Calculated properties

F6 Ni1 Sn1 in #148
functional: harmonic phonons (r2SCAN+U, with PBE+U's Born charges)
phonon entropy at 298 K calculated with r²SCAN+U: 186.4 J/(mol K)
lowest vibrational frequency among modes that double the unit cell (r2SCAN with Hubbard U, negative for an unstable mode): 67 1/cm
ratio of upper to lower edge of the lowest phonon band gap (r2SCAN+U, 1 if no gap): 1.26
r2SCAN+U maximum zone-center phonon frequency without the nonanalytic correction: 618 1/cm
lowest phonon frequency ω_min in r2SCAN+U (negative if imaginary, otherwise set to 0): 0 1/cm
r2SCAN+U frequency of the lowest zone-center optical mode (imaginary reported as negative): 134 1/cm